Within r2SCAN, orthorhombic LaYbO$_3$ in Pnma (temperature: 300 K) is found to have a lattice thermal conductivity of 2.8 W m-1 K-1, an isotope-pure lattice thermal conductivity (LTC) of 2.9 W m-1 K-1, a phonon thermal conductivity for a grain size of 100 nm of 2.0 W m-1 K-1, a phonon thermal diffusivity D$_{ph}$ of 1.2 mm²/s, a ρc_v of 2.39 MJ/(m³ K) and an anharmonic phonon linewidth as a percentage of phonon frequency (weighted by heat capacity) of 4.0.